Calculated properties

## Fe3O4(100)/monoclinic Al2O3(100) stack
r2SCAN+rVV10 results
minimum interfacial distance: 1.91 Å
interface dipole: -0.33 eV

## CsHg2Br4 (P-1)
r2SCAN+rVV10 results
ΔEf: -1.0 eV atom⁻¹